DFT results

BaSr2CaZr2Ti2O12 (R3m) by LAK (remark: doubtful: it includes the strain energy of another functional's geometry) => mixing energy relative to BaSr3Zr2Ti2O12 and BaCa3Zr2Ti2O12 in the R3m structure 0.867 meV per atom
Y2CrSbO7 (Imma, No. 74), for T = 300 K by r²SCAN+U => lattice contribution to the thermal conductivity along a within one grain of size 100 nm 2.8 W/(m·K), b-axis lattice thermal conductivity of a single 100 nm grain 3.0 W/(m·K), lattice thermal conductivity κ_L of an individual 100 nm crystallite along the c axis 2.6 W/(m·K)
Sr2C2I (P-1, No. 2) by HSE => calculated band gap E_g 0.00 eV
RbNpCl2F6 (Immm, No. 71) by HSE => calculated band gap E_g 3.53 eV
Cu2CdGeTeS3 (Cm, No. 8), n-type conduction by r²SCAN + spin-orbit coupling (remark: The undoped crystal's own electrons and holes change the coefficient by 10 μV/K or more up to 10¹⁸ per cm³ at 600 K and up to 10¹⁹ at 900 K, and the second set's often at heavier doping and lower temperature too. Those values hang on the gap, and on giving electrons and holes the same relaxation time. r2SCAN usually makes a gap too narrow. HSE06 gives these bands a gap of 1.17 eV) => S (300 K, doping 1e+18 cm⁻³) -229 uV/K, S (300 K, doping 1e+19 cm⁻³) -84 uV/K, S (300 K, doping 1e+20 cm⁻³) -48 uV/K
Sc2ZrN3 (Immm, No. 71) by r²SCAN => second-order elastic constant C44 173 GPa, second-order elastic constant C55 177 GPa, second-order elastic constant C66 176 GPa
YPb2 (Cmcm) by r²SCAN => R(450 nm) 56 %, R(550 nm) 57 %, R(633 nm) 61 %, R(650 nm) 63 %
MgSiO3 (C2/m), +1.6% biaxial strain in the (001) plane by r²SCAN => minimum optical phonon frequency ω_min at the Γ point (imaginary modes negative) 152.3 1/cm, lattice thermal conductivity at 300 K, averaged over x, y and z 23.64 W/(m·K), mean κ_lat of the monoisotopic crystal at T = 300 K 24.07 W/(m·K); vs measured: unstrained MgSiO3 (enstatite, Pbca): thermal conductivity 4.34 W/(m K) (293 K)
BiMn2SnO6 (P1, No. 1) by r²SCAN+U => Bader volume averaged over Bi sites 17.5 Å^3, Bader volume averaged over Mn sites 9.3 Å^3, Bader volume averaged over Sn sites 10.5 Å^3, Bader volume averaged over O sites 13.3 Å^3
CaLaIr4Si4 (P4/mmm, No. 123) by r²SCAN => real part of the dielectric constant at a wavelength of 633 nm 3.2, optical dielectric constant (imaginary part, 633 nm) 15
TiRu2Al3 (Pm) by PET-MAD-S 1.6 (machine-learned potential) (remark: without LO-TO splitting) => highest Γ-point phonon frequency 429 1/cm
CaRhAg (Imma, No. 74) by r²SCAN => real part of the dielectric constant at a wavelength of 633 nm -3.2, optical dielectric constant (imaginary part, 633 nm) 17
Ni2IrPd (P4/mmm, No. 123) by r²SCAN => density of states at the Fermi level with spin-orbit coupling 0.87 per eV per atom
K3BiHg2O6 (C2/m, No. 12) by r²SCAN => energy above the convex hull 0.0 meV per atom, cohesive energy 3.02 eV/atom, theoretical density 6.88 g cm⁻³, ΔH_f (incl. SOC) -1.084 eV/atom
Mn3B4 (Immm) by r²SCAN => average linear thermal expansion coefficient at 300 K 7.3 ×10⁻⁶ K⁻¹, mean CLTE, 300 K to 1000 K 9.3 ×10⁻⁶ K⁻¹, mean linear CTE at 300 K (full QHA) 7.5 ×10⁻⁶ K⁻¹, mode-averaged Grüneisen parameter ⟨γ⟩ at T = 300 K 1.41, thermal pressure slope α_V·K_T at 300 K 4.9 MPa/K, ΔV_ZP/V_static 1.00 % of volume
YGa2Si (P4/mmm, No. 123) by r²SCAN => plasma frequency 7.52 eV, root-mean-square Fermi velocity 10.5 ×10⁵ m/s, λ × ρ_0 9.91 ×10⁻¹⁶ Ω m², minimum plasma energy ħω_p 7.35 eV, maximum plasma frequency 7.85 eV, best-axis ρλ 9.08 ×10⁻¹⁶ Ω m²
La2ZrO5 (Pnma, No. 62) by HSE => calculated band gap E_g 5.21 eV
CaScSi3O8(OH) (P-1, No. 2) by r²SCAN => number of electrons in occupied 2p states per O atom 5.2, occupied O 2p band center relative to the valence band maximum -2.31 eV
V(110) (Im-3m)/ZnGeO3(0001) (R-3) stack by r²SCAN+rVV10 (remark: this method failed a lab check: work of separation) => ideal work of separation 1.75 J/m2
hcp titanium by PBE0 => Debye temperature T_D 547 K; vs measured: Debye temperature 420 K (hcp, determined near 4 K)
Y2Pd4ZnGe3 (P-4m2, No. 115) by r²SCAN => electronic DOS at the Fermi energy 0.46 per eV per atom
NbTeSe4 (C2/c, No. 15) by r²SCAN+rVV10 => Bader volume averaged over Nb sites 12.6 Å^3, Bader volume averaged over Te sites 33.9 Å^3, Bader volume averaged over Se sites 26.1 Å^3
PdSeS (P212121, No. 19) by r²SCAN+rVV10 => average net Bader charge per Pd atom 0.29 e, average net Bader charge per Se atom 0.04 e, average net Bader charge per S atom -0.33 e
TiTaGaN (P-6m2, No. 187) by r²SCAN => volume-normalized absorption cross section of a small nanosphere in water (400–700 nm) 12 μm²/μm³, volume-normalized absorption cross section of a small nanosphere in water (700–1350 nm) 5.4 μm²/μm³